According to the Boltzmann equation for a metal (r2SCAN, scaled by Ziman's formula, with PBEsol's spin-orbit correction), TaZn₃ (#221) (spin-orbit: if heavy) has a ρph(77 K) from Ziman's resistivity formula of 1.95 μΩ·cm.
According to the Boltzmann equation for a metal (r2SCAN, scaled by Ziman's formula, with PBEsol's spin-orbit correction), LiAg₄Au₄ (#139) (spin-orbit: if heavy) has a ρph(77 K) from Ziman's resistivity formula of 1.14 μΩ·cm.